Computed values

Formula & Symmetry & Method & Permittivity at 633 nm (ε1) & Permittivity at 633 nm (ε2) \\
\hline
ScCoIr$_2$B$_2$ & Cmmm & r²SCAN & 5.2 & 21 \\
Sc3CoNi2 & P4/mmm & r²SCAN & 0.92 & 9.7 \\
Sc$_6$SiSe$_2$S$_3$ & C2/m & r²SCAN & 3.2 & 5.2 \\
CaCu$_2$Al$_3$ & P6/mmm & r²SCAN & -8.2 & 28 \\
Sc3Zr3CuTe2 & P-62m & r²SCAN & 0.16 & 18 \\
BaIrSi$_2$ & R$\bar{3}$m & r²SCAN & -3.9 & 7.3 \\
SrMgAl$_2$Ge$_2$ & P$\bar{3}$m1 & r²SCAN & 0.93 & 23 \\
SrIr$_4$Zn$_8$ & I4/mmm & r²SCAN & -4.2 & 9.2 \\
LaRhGa$_4$ & Cmcm & r²SCAN & -8.0 & 23 \\
MgPt$_9$In$_2$ & P4/mmm & r²SCAN & 2.6 & 39 \\
Pt$_2$MnSi & Cmcm & r²SCAN & 6.7 & 19 \\
AgCo$_2$Te$_4$ & Fd$\bar{3}$m & r²SCAN & 1.1 & 14 \\
TmAu$_2$ & I4/mmm & r²SCAN & 4.7 & 25 \\
Ca$_2$La$_3$ & R$\bar{3}$m & r²SCAN & -11 & 16 \\
La$_8$PtGa$_2$ & C2/m & r²SCAN & -7.9 & 25 \\
Ca$_2$Ni$_3$CuSn$_4$ & P$\bar{4}$m2 & r²SCAN & -6.0 & 10 \\
NP-LaPdSn & - & r²SCAN & 5.5 & 14 \\
SrNi$_2$Sb$_2$ & P4/nmm & r²SCAN & -2.2 & 8.6 \\
BaCuSb$_2$ & Cmcm & r2SCAN+rVV10 & 3.0 & 11 \\
Gd$_2$FeCoSi$_2$ & P$\bar{4}$m2 & r²SCAN & -0.39 & 14 \\
Y$_{12}$Ni$_5$In & Immm & r²SCAN & -2.2 & 17 \\
RbAu$_4$In$_6$ & P$\bar{6}$m2 & r²SCAN & -17 & 18 \\
Pd$_5$Sn & Cmme & r²SCAN & -9.9 & 19 \\
TaPdPt$_3$ & C2/c & r²SCAN & 6.2 & 26 \\